Calculated properties

When As2Pt2SrY in P63/mmc is calculated with PBEsol + SOC, the superconducting temperature at other mu star (0.10) is 1.0 K and the superconducting temperature at other mu star (0.16) is 0.27 K.